DFT results

ZnSnSbAs in Cc; r2SCAN + SOC (remark: The undoped crystal's own electrons and holes change the coefficient by 10 μV/K or more up to 10¹⁸ per cm³ at 300 K, up to 10¹⁹ at 600 K and up to 10¹⁹ at 900 K, and the second set's often at heavier doping and lower temperature too. Those values, of which some even have their sign reversed, hang on the gap, and on giving electrons and holes the same relaxation time. r2SCAN usually makes a gap too narrow. HSE06 gives these bands a gap of 0.45 eV); undoped Seebeck coefficient at 300 K: -129 μV K⁻¹; undoped Seebeck coefficient at 600 K: -105 μV K⁻¹; undoped Seebeck coefficient at 900 K: -113 μV K⁻¹
stannite CuZn2InS4 in I-42m, +1.6% uniaxial strain along [110]; HSE06 hybrid DFT; average transverse strain: -0.483 %